boron carbide (B₁₃C₂); r²SCAN; energy below which phonons contribute half of the electrical resistivity at 77 K 28 meV
Zr4V4Ni3Ru (space group Pm), (001) surface, slab: large; the study of adsorption in BEEF-vdW (on RPBE's structures); σ(E_ads) of CO from the BEEF-vdW ensemble 0.26 eV
TaReS₃Se (space group P3m1); SCAN+rVV10; calculated band gap 0.00 eV
Zn₂Ga₂Sn₂Bi₅Sb (space group C2); GGA-PBEsol; formation enthalpy 0.09 eV per atom
Ba2Cu2Al (space group Immm); r²SCAN; reflectance at 450 nm 47 %; reflectance at 550 nm 58 %; reflectance at 633 nm 58 %; reflectance at 650 nm 58 %
La₃BeCrS₇ (space group P6₃); r²SCAN; average volume per atom 22.4 A^3/atom
C₁₃H₁₄N₄O₅ (space group P1̄); r2SCAN+rVV10 shifted to the HSE06 gap; calculated absorption edge offset above E_g 0.01 eV; direct absorption onset at α = 10 μm⁻¹ 2.99 eV; linear absorption coefficient (direct transitions, 589 nm) 0.00 per μm; limiting efficiency of a 0.5-micrometre-thick solar cell based on the direct absorption spectrum 5.0 %
hexagonal Sc₂O₂S(0001) on hexagonal MoTe₂(0001); r2SCAN+rVV10; work of separation per unit area 0.46 J m-2; minimum interfacial distance 3.38 Å; interfacial dipole energy 0.31 eV